Computed values

In3Ga4SbAs6 [Cm, no. 8] (biaxial ε_∥ = +1%, (001) plane) was studied in r²SCAN, where its longest Ga–X distance (X = first-shell neighbor) equals 2.638 Å and its out-of-plane strain normal to (001) equals -0.536 %.